When C40 VSi2 is calculated with DFT-LDA, the unit cell volume is 109.5 Å³ and the number of formula units Z is 3.